Calculated properties

Within PBEsol, Cr3NbHf2N6 [P3m1] is found to have a conventional cell volume of 117.7 Å³ and a number of formula units Z of 1.
Lu3AgO6 [P2/m] was studied in MACE-MPA-0 (machine-learned potential), where its conventional cell volume equals 133.4 Å³, its number of atoms in the cell equals 10 and its volume per atom equals 13.34 Å³.